Computed values

ScGa2CrSe6 [R-3m] / r2SCAN+rVV10 / largest atomic moment: 2.96 μB / magnetisation: 0.14 T / size of the spin polarisation at Fermi level: 47 % / lead of parallel spins over the best other order: 5 meV per magnetic atom
VMo2 [C2/m] / r²SCAN / bulk modulus: 249 GPa
trigonal TaSn3S4Se4 [P3m1] / rVV10 / density: 5.682 g/cm³ / mean distance to the nearest neighbour: 2.698 Å / lattice constant a: 3.662 Å / lattice constant c: 24.69 Å / mean distance from the Sn site to its 6 nearest neighbours: 2.707 Å
tetragonal AgCd2GaS4 [I-42m], (100) face, 11.5 Å slab / GGA-PBEsol / surface energy: 0.67 J/m2
hexagonal NdPO4, (21-30) face, outermost layer O (out of Nd2P2O2), subsurface NdPO3 (out of NdPO6), O, NdPO2 (out of Nd2P2O2), O, NdPO5 (out of NdPO6) and O, from the bulk band edges / HSE (remark: 4f levels left out) / surface electron affinity: 1.61 eV
monoclinic Rb3GdF6 [C2] / r²SCAN / nearest neighbours (Gd–F): 2.22 Å / nearest neighbours (Rb–F): 2.71 Å
monoclinic Pb2Sn2Se2TeS [Cm], +1.6% strain along [010], no Poisson relaxation / r2SCAN0 / calculated smallest direct gap: 1.538 eV / energy relative to the unstrained cell: 1.833 meV/atom / uniaxial stress, positive in tension: 1.222 GPa
trigonal BaMg2MnH8 [P-3m1] / r²SCAN / electron mass (in the ab plane): 6.9 m_e / electron mass (along c): 8.6 m_e
tetragonal Cd4Te2SeS [I-42m], holes / HSE06 + spin-orbit coupling / Seebeck coefficient at 900 K (doping 1e+18 per cm³): 635 μV/K / Seebeck coefficient at 900 K (doping 1e+19 per cm³): 440 μV/K / Seebeck coefficient at 900 K (doping 1e+20 per cm³): 259 μV/K / Seebeck coefficient at 900 K (doping 1e+21 per cm³): 120 μV/K
monoclinic MoWPt4Co2 [C2/m], 2:2 superlattice / GGA-PBEsol / density: 17.70 g/cm³ / mean distance to the nearest neighbour: 2.628 Å / lattice constant a: 9.457 Å / lattice constant b: 5.337 Å / lattice constant c: 8.760 Å / β of the conventional cell: 90.01 °
trigonal TiV2SiC4 [P3m1] / vdW-DF-C09 (remark: doubtful: it includes the strain energy of another functional's geometry) / formation energy: -0.02 eV/atom
cubic RaCaScPO6 [F-43m] / HSE / density: 6.276 g/cm³ / mean distance to the nearest neighbour: 1.980 Å / lattice constant a: 7.739 Å / mean distance from the P site to its 6 nearest neighbours: 1.740 Å
LaAlN2 [I-42d] / the study of doping limits (r2SCAN, against HSE06's band edges) / n-type doping limit below the conduction-band bottom: 1.34 eV
cubic RhPt3 [Pm-3m], (001) biaxial strain, ε = +1.2% / PET-OMat-S (machine-learned potential) / volume: 15.3 Å³/atom
rhombohedral Zn2InSbO6 [R3] / r2SCAN, harmonic / top of the phonon spectrum by r2SCAN: 708 cm⁻¹ / lowest phonon among the waves that double the cell (negative if imaginary) by r2SCAN: 82 cm⁻¹ / ratio of the lowest phonon gap's upper edge to its lower (1 if there is no gap) by r2SCAN: 1.02 / root-mean-square displacement of In along one axis at 0 K by r2SCAN: 0.0323 Å / mean frequency of In's vibrations by r2SCAN: 175 cm⁻¹ / mean force constant of In by r2SCAN: 266 N/m
CsPb2MnBr8 [P-1] / r2SCAN+U+rVV10 / nearest neighbours (Mn–Br): 2.55 Å / nearest neighbours (Pb–Br): 2.90 Å / nearest neighbours (Cs–Br): 3.65 Å
hexagonal VIrGa [P-62m] / r²SCAN / formation energy: -0.54 eV/atom
tetragonal MnFeGa [I4mm] / GGA-PBEsol / density of states within about 0.2 eV of the Fermi level: 1.070 states/eV per atom / mean Fermi velocity: 1.869 10⁵ m/s / spin polarisation near the Fermi level: 64.22 % / shear modulus (Hill average): 61.66 GPa / Young's modulus (Hill average): 165.7 GPa / elastic constant C11: 199.4 GPa
monoclinic SbPOF8 [P2_1/c], 121Sb Mössbauer spectrum / r2SCAN+rVV10 / isomer shift against InSb (Sb): 9.92 mm/s / quadrupole coupling (Sb): -5.28 mm/s / field gradient Vzz (Sb): 12.1 ×10²¹ V/m² / field gradient's asymmetry (Sb): 0.24
cubic Rb2MnI6 [Fm-3m] / HSE / calculated band gap: 0.00 eV
rhombohedral GeP3 [R-3m], (10-11) face, outermost layer GeP, subsurface 2 P / r²SCAN / outer atoms move out from slab middle (Ge): -0.40 Å / outer atoms move out from slab middle (P): -0.22 Å
Co63B19Fe13Cr5 amorphous alloy / r²SCAN (remark: a learned potential made the glass) / harmonic heat capacity (500 K): 0.480 J/(g K) / harmonic heat capacity (600 K): 0.488 J/(g K)
Ta5Cr4Ru [P4/mmm] / r²SCAN / reflectance (450 nm): 55 % / reflectance (550 nm): 54 % / reflectance (633 nm): 54 % / reflectance (650 nm): 54 %
LaInOSe2 [P4/nmm], holes / r2SCAN + spin-orbit coupling (remark: The undoped crystal's own electrons and holes change the coefficient by 10 μV/K or more up to 10¹⁸ per cm³ at 900 K, and the second set's often at heavier doping and lower temperature too. Those values hang on the gap, and on giving electrons and holes the same relaxation time. r2SCAN usually makes a gap too narrow. HSE06 gives these bands a gap of 1.59 eV) / highest power factor over relaxation time (300 K): 4.6 ×10¹⁰ W/(m K² s) / highest power factor over relaxation time (600 K): 15 ×10¹⁰ W/(m K² s) / highest power factor over relaxation time (900 K): 26 ×10¹⁰ W/(m K² s)
hexagonal Mo6Mn6P7 [P-6] / r²SCAN / electrons per atom (filled shells, Mo 4d): 5.5 / band centre from the Fermi level (filled shells, Mo 4d): -3.03 eV / electrons per atom (filled shells, Mn 3d): 5.7 / band centre from the Fermi level (filled shells, Mn 3d): -3.04 eV / electrons per atom (filled shells, P 3p): 3.7 / band centre from the Fermi level (filled shells, P 3p): -5.07 eV
tetragonal Al4PAs2Sb [P-42m], ε_[110] = -1.2%, uniaxial / r²SCAN / volume: 23.6 Å³/atom
MgZn2Se3 [Cc], Mg vacancy / r2SCAN with HSE06 band edges / emission width at 300 K (electron capture at charge -1): 0.36 eV
Lu2MgS4 [Fd-3m], at 600 K / r²SCAN / lattice thermal conductivity: 4.1 W/(m K) / isotopically pure lattice thermal conductivity: 4.1 W/(m K) / lattice thermal conductivity in 100 nm grains: 2.3 W/(m K) / lattice thermal diffusivity: 2.3 mm²/s / isochoric heat capacity: 1.73 MJ/(m³ K) / heat capacity weighted anharmonic linewidth percent of frequency: 2.5
monoclinic C7H19Cl2IrOP2 [Pc], 193Ir Mössbauer spectrum / r2SCAN+rVV10 / isomer shift against Ir metal (Ir): 0.58 mm/s
trigonal KHgTlCl6 [P312] / HSE / calculated band gap: 3.32 eV
Bi2Te3-type In2Te3 [R-3m], +1.2% uniaxial strain along [0001] / r2SCAN+D3(BJ) / lowest optical phonon at the zone centre (negative if imaginary): -46.04 cm⁻¹
Li2MgZnAs2 [I-42d] / r²SCAN / volume: 18.4 Å³/atom